| compound | symmetry | theory | result |
|---|---|---|---|
| tetragonal In2Pd | I4/mcm | BLYP | unit cell volume (Z = 4) 281.4 Å³ |
| monoclinic CdP4 | P21/c | MS2 | cell volume (10 atoms) 204.1 Å³; volume per atom 20.41 Å³ |
| monoclinic AuMnNbSiSn | C2/m | r2SCAN | volume of the conventional unit cell 2834 Å³; number of atoms in the cell 160 |
| monoclinic Bi2LaSb | C2/m | SOGGA11 | unit cell volume 239.8 Å³; number of atoms in the cell 8; volume per atom 29.98 Å³ |
| monoclinic Au2Cl3Cs5 | P2/m | r2SCAN+rVV10 | cell volume 352.1 Å³; number of atoms in the cell 10 |
| monoclinic AgAu6Mn2 | C2/m | r2SCAN | cell volume 306.4 Å³; number of atoms in the cell 18 |
| monoclinic AgCuGa2STe3 | Cm | HISS | volume of the conventional unit cell (16 atoms) 420.8 Å³; volume per atom 26.30 Å³ |
| cinnabar CdTe | P3121 | PBEsol | cell volume V 181.8 Å³; number of formula units Z 3 |
| hexagonal AsPtTi | P-62m | r2SCAN+rVV10 | unit cell volume (9 atoms) 142.6 Å³; volume per atom 15.84 Å³ |
| tetragonal As4BeCdGe2 | I-4 | r2SCAN+SOC | volume of the unit cell (Z = 2) 358.9 Å³ |
| tetragonal Mo4Ta3W | P4/mmm | r2SCAN | unit cell volume (Z = 1) 131.2 Å³; volume per atom 16.40 Å³ |
| BC8 Sn | - | PET-OMat-S (machine-learned potential) | unit cell volume 526.5 Å³; number of atoms in the cell 16; volume per atom 32.91 Å³ |
| tetragonal CuNi6Pt | P4/mmm | MACE-MPA-0 (machine-learned potential) | conventional cell volume 93.63 Å³; number of formula units Z 1; volume per atom 11.70 Å³ |
| hexagonal Ga3LaRu2 | P6/mmm | PBE | unit cell volume (Z = 1) 109.5 Å³; volume per atom 18.25 Å³ |
| SrGeSO6 | P312 | PBEsol | unit-cell volume 105.5 Å³; number of formula units Z 1 |
| cubic BaMgSr2 | Fm-3m | PBEsol | unit cell volume (16 atoms) 677.8 Å³ |